First-principles data

At the optB88-vdW level, CdHgS2 [I-42d] shows a unit cell volume of 428.1 Å³ and a number of formula units Z of 4.
At the r2SCAN+rVV10 level, Bi2SbSe5 [P2/c, no. 13] shows a unit cell volume of 1825 Å³ and a number of atoms in the cell of 64.
According to HSE06, Sn2Ge9Si [P3m1, no. 156] has a unit cell volume (Z = 1) of 295.6 Å³ and a volume per atom of 24.63 Å³.
At the rev-vdW-DF2 level, 3R-molybdenum diselenide [R3m, no. 160] shows a unit cell volume (hexagonal axes, Z = 3) of 184.2 Å³.
At the r2SCAN level, Tl2MoO6 [Pbcn] shows a unit cell volume (36 atoms) of 486.7 Å³.
At the MACE-MPA-0 (machine-learned potential) level, CdZr2 [I4/mmm, no. 139] shows a unit cell volume of 135.2 Å³, a number of formula units Z of 2 and a volume per atom of 22.53 Å³.
At the r2SCAN level, Cu3PtLa2As4 [P-4m2, no. 115] shows a unit cell volume of 187.2 Å³ and a number of atoms in the cell of 10.
According to r2SCAN, AuCu2La2 [C2/m, no. 12] has a unit cell volume of 476.2 Å³ and a number of formula units Z of 4.
At the SevenNet-l3i5 (machine-learned potential) level, Co3WTi4 [P4/mmm, no. 123] shows a unit cell volume of 111.3 Å³, a number of formula units Z of 1 and a volume per atom of 13.92 Å³.
According to LDA, Cs2Mg2PBi [P4mm, no. 99] has a unit cell volume (6 atoms) of 186.7 Å³.
At the SevenNet-l3i5 (machine-learned potential) level, LaGdO3 [P3m1, no. 156] shows a unit cell volume (5 atoms) of 77.84 Å³.
According to HSE06, K2BeS2O8 [P3, no. 143] has a unit cell volume (Z = 1) of 202.2 Å³.
According to r2SCAN+rVV10, Bi2Sr5Te2 [R3, no. 146] has a unit cell volume (hexagonal axes, Z = 9) of 2989 Å³.
At the MACE-MPA-0 (machine-learned potential) level, Sr2Cs5As3 [I4/mmm, no. 139] shows a unit cell volume of 845.5 Å³, a number of atoms in the cell of 20 and a volume per atom of 42.27 Å³.
According to PBEsol, Cs6OTe2 [Fm-3m] has a unit cell volume of 1471 Å³ and a number of formula units Z of 4.
At the PBEsol level, MoIrCoNi [Pmmm] shows a unit cell volume (4 atoms) of 49.51 Å³.
According to AM05, Nb2TiHfC2N2 [P3m1, no. 156] has a unit cell volume (8 atoms) of 85.97 Å³ and a volume per atom of 10.75 Å³.
At the rigid-ion Morse (force field) level, GeSiO4 [F-43m] shows a unit cell volume of 452.7 Å³ and a number of atoms in the cell of 24.
According to rVV10, SnAlSbTe4 [R3m, no. 160] has a unit cell volume (hexagonal axes, 21 atoms) of 666.5 Å³.
According to r2SCAN+U, TiV2O4 [Pnma] has a unit cell volume (Z = 4) of 321.7 Å³ and a volume per atom of 11.49 Å³.
According to r2SCAN, Cu5Sn [C2] has a unit cell volume of 157.7 Å³, a number of atoms in the cell of 12 and a volume per atom of 13.14 Å³.
According to PBE, Sn2PbGeSi8 [Cm] has a unit cell volume of 598.6 Å³ and a number of atoms in the cell of 24.
According to rev-vdW-DF2, BiBa3N [P63/mmc, no. 194] has a unit cell volume (Z = 2) of 334.3 Å³.
According to r2SCAN+rVV10, MoZrTe4 [Pmmn, no. 59] has a unit cell volume (12 atoms) of 334.5 Å³.
At the MS2 level, Ag3Cl2F [I4/mmm, no. 139] shows a unit cell volume (Z = 2) of 230.9 Å³.
At the PBE level, In4Ga3AlN8 [Pm] shows a unit cell volume of 219.0 Å³ and a number of atoms in the cell of 16.
According to HSE06, RhAgNa2Cl6 [Fm-3m, no. 225] has a unit cell volume of 983.5 Å³ and a number of atoms in the cell of 40.
According to PBEsol, Pd2CoSe4 [C2/m, no. 12] has a unit cell volume (14 atoms) of 243.3 Å³.
At the r2SCAN level, SnAgNi2 [Amm2, no. 38] shows a unit cell volume of 233.3 Å³ and a number of atoms in the cell of 16.
According to MACE-MPA-0 (machine-learned potential), CuPbTe2 [P4/nmm, no. 129] has a unit cell volume of 242.5 Å³ and a number of formula units Z of 2.
According to mBEEF, ScYRb2S4 [P2/m, no. 10] has a unit cell volume of 211.2 Å³, a number of formula units Z of 1 and a volume per atom of 26.40 Å³.
According to r2SCAN, Ag2K2F9 [C2/m, no. 12] has a unit cell volume (Z = 2) of 407.7 Å³.